DFT results

We ran rev-vdW-DF2 on mercury oxide (HgO) (P42/ncm) and found that its volume of the conventional unit cell (8 atoms) is 149.0 Å³.
We ran r2SCAN on LaScPd2BiSb (P-4m2) and found that its volume of the conventional unit cell (Z = 1) is 147.6 Å³.
We ran HSE06+D3 on beta-YF3 and found that its volume of the conventional unit cell (16 atoms) is 189.0 Å³ and its volume per atom is 11.81 Å³.
We ran r2SCAN on CaSb2S3O (Cm) and found that its volume of the conventional unit cell (Z = 2) is 353.6 Å³.
We ran PBE on rutile NbO2 (P42/mnm) and found that its volume of the conventional unit cell is 72.01 Å³ and its number of formula units Z is 2.
We ran PBEsol on Ti2MoPt intermetallic (Fm-3m) and found that its volume of the conventional unit cell (16 atoms) is 239.8 Å³.
We ran rev-vdW-DF2 on In2TeSe (P-3m1) and found that its volume of the conventional unit cell is 264.6 Å³ and its number of atoms in the cell is 8.
When TiV4Mo intermetallic (F-43m) is calculated with HSEsol, the volume of the conventional unit cell is 330.5 Å³ and the number of atoms in the cell is 24.